Calculated properties

LuRu2 in P63/mmc was studied in r2SCAN, where its density equals 12.29 g/cm³, its energy above competing phases equals -95 meV/atom, its cohesive energy equals 6.03 eV/atom and its states at Fermi level equals 1.00 per eV per atom.

L12 ScPd3 in Pm-3m was studied in rev-vdW-DF2, where its computed band gap equals 0.00 eV.